r²SCAN+rVV10 predicts that Ba<sub>4</sub>AsPBr<sub>2</sub> (P2/m) has a cell volume V of 299.6 Å³ and a number of formula units Z of 1. BLYP gives W<sub>2</sub>RuN (P-6m2) a cell volume V (4 atoms) of 53.14 Å³. r2SCAN gives Pt2ZnIn2 (P-3m1) a cell volume V of 92.85 Å³ and a number of formula units Z of 1. PBE gives Na<sub>4</sub>LiBr<sub>5</sub> (I4/mmm) a cell volume V of 526.1 Å³ and a number of atoms in the cell of 20.